Calculated properties

Crystal	Symmetry	Method	Remark	Result
ScTiCuGa	No. 99	DFT (LDA)	-	unit cell volume (4 atoms) 61.51 Å³
PdAl2	No. 189	PET-OMAD-S (machine-learned potential)	-	unit cell volume 134.1 Å³; number of formula units Z 3
SnO	No. 31	PET-MAD-S 1.6+D3(BJ) (machine-learned potential)	-	unit cell volume (Z = 2) 77.22 Å³
V3Rh	No. 223	DFT (LDA)	-	unit cell volume (8 atoms) 102.7 Å³
MgVCrCuZnSn	C2/m	DFT-r2SCAN	-	unit cell volume (144 atoms) 2308 Å³
VHPO4	No. 36	r2SCAN+U	-	unit cell volume (28 atoms) 282.8 Å³
alpha-NaOH	-	PBE0	-	unit cell volume (12 atoms) 132.4 Å³
rutile-type WO2	-	DFT-PBEsol	-	unit cell volume (6 atoms) 65.63 Å³
CrSbSe3	Pnma	r2SCAN+rVV10	-	unit cell volume (Z = 4) 470.0 Å³
Re3Si4	I4/mmm	r2SCAN-L	-	unit cell volume 184.1 Å³; number of atoms in the cell 14; volume per atom 13.15 Å³
Na2MgSiSe4	No. 121	MACE-MPA-0 (machine-learned potential)	-	unit cell volume (Z = 2) 385.9 Å³
Rb2CaZrO4	No. 57	r2SCAN+rVV10	-	unit cell volume 509.1 Å³; number of formula units Z 4
MgMn2Hg2Te5	No. 44	r2SCAN50	not the ground state	unit cell volume 669.0 Å³; number of atoms in the cell 20; volume per atom 33.45 Å³
SnGeTe2S2	C2	DFT (LDA)	-	unit cell volume 351.7 Å³; number of formula units Z 2
InSb	-	rev-vdW-DF2	-	unit cell volume 292.8 Å³; number of atoms in the cell 8
CoGe2	No. 225	DFT-r2SCAN	-	unit cell volume (Z = 4) 175.7 Å³